DFT results

r2SCAN predicts that monoclinic WO3 [P2_1/c, #14] (at T = 600 K) has an ω at 50% κph accumulation of 83 cm^-1 and an ω at 90% κph accumulation of 391 cm^-1.
r2SCAN predicts that tetragonal PtSO4 [P4_2/m, #84] (at T = 300 K) has an ω at 50% κph accumulation of 60 cm^-1 and an ω at 90% κph accumulation of 135 cm^-1.
r2SCAN gives orthorhombic Ba4GaSbO8 [Cmmm, #65] (at T = 300 K) an ω at 50% κph accumulation of 53 cm^-1 and an ω at 90% κph accumulation of 255 cm^-1.